DFT results

HfSnO4 (hafnium tin oxide) [P-4m2] | GGA-PBEsol | conventional cell volume (6 atoms) 67.09 Å³
Sr4Sn3VO12 [P21] | r2SCAN+U | unit-cell volume 516.0 Å³ | number of formula units Z 2
AlB4P3Sb2 [R3m] | r2SCAN+rVV10 | unit cell volume (hexagonal axes) 477.8 Å³ | number of formula units Z 3
intermetallic MgMnAu5Zn3 [P63mc] | r²SCAN | conventional cell volume (20 atoms) 335.2 Å³